- Bi1 Cs1 O8 S2 [R-3, #148]: r²SCAN mean Bader charge (Cs) 0.93 e, mean Bader charge (Bi) 2.21 e, mean Bader charge (S) 4.06 e, mean Bader charge (O) -1.41 e
- Cl9 Nd7 S6 [P2/c, #13]: r2SCAN+rVV10 mean Bader charge (Nd) 2.06 e, mean Bader charge (S) -1.25 e, mean Bader charge (Cl) -0.77 e
- LiTl2GaF6 [Fm-3m]: r²SCAN mean Bader charge (Li) 0.94 e, mean Bader charge (Tl) 0.89 e, mean Bader charge (Ga) 2.18 e, mean Bader charge (F) -0.81 e
- Fe1 Nb1 Pd14 [P4/mmm, #123]: r²SCAN mean Bader charge (Nb) 1.58 e, mean Bader charge (Fe) 0.88 e, mean Bader charge (Pd) -0.18 e
- S1 Sc1 Se1 Tl1 [R3m, #160]: r2SCAN+rVV10 mean Bader charge (Tl) 0.58 e, mean Bader charge (Sc) 1.84 e, mean Bader charge (Se) -1.16 e, mean Bader charge (S) -1.26 e
- Mg5ZrAu6 [Immm]: r²SCAN mean Bader charge (Mg) 1.62 e, mean Bader charge (Zr) 1.76 e, mean Bader charge (Au) -1.64 e
- Al1 Ir1 Sc1 [P-62m, #189]: r²SCAN mean Bader charge (Sc) 1.63 e, mean Bader charge (Ir) -3.34 e, mean Bader charge (Al) 1.71 e
- Ag1 F11 Na1 Zr2 [P-1, #2]: r²SCAN mean Bader charge (Na) 0.92 e, mean Bader charge (Ag) 1.37 e, mean Bader charge (Zr) 2.90 e, mean Bader charge (F) -0.73 e
- Co1 Pt3 Sc4 [Pmmm, #47]: r²SCAN mean Bader charge (Sc) 1.62 e, mean Bader charge (Co) -1.09 e, mean Bader charge (Pt) -1.80 e
- Cd1 S4 Si1 Tl2 [I-42m, #121]: r2SCAN+rVV10 mean Bader charge (Tl) 0.62 e, mean Bader charge (Cd) 0.94 e, mean Bader charge (Si) 2.66 e, mean Bader charge (S) -1.21 e
- B4 Ir1 Zr1 [Pbam, #55]: r²SCAN mean Bader charge (Zr) 1.90 e, mean Bader charge (Ir) -0.43 e, mean Bader charge (B) -0.37 e
- Nb2 Ni3 Ru3 [Pmmm, #47]: r²SCAN mean Bader charge (Nb) 1.32 e, mean Bader charge (Ni) -0.33 e, mean Bader charge (Ru) -0.54 e
- AgInGa [Pmmm]: r²SCAN mean Bader charge (Ag) -0.33 e, mean Bader charge (In) 0.21 e, mean Bader charge (Ga) 0.12 e
- Al1 Ti1 Zn1 [Imma, #74]: r²SCAN mean Bader charge (Ti) 1.03 e, mean Bader charge (Zn) -1.33 e, mean Bader charge (Al) 0.29 e
- Co1 Cu1 Mn1 Zn1 [F-43m, #216]: r²SCAN mean Bader charge (Mn) 0.54 e, mean Bader charge (Co) -0.23 e, mean Bader charge (Cu) -0.39 e, mean Bader charge (Zn) 0.08 e
- C13H9AlBCl6N [P-1]: r2SCAN+rVV10 mean Bader charge (N) -1.62 e, mean Bader charge (H) 0.09 e, mean Bader charge (Al) 2.46 e, mean Bader charge (B) 2.19 e, mean Bader charge (C) 0.06 e, mean Bader charge (Cl) -0.78 e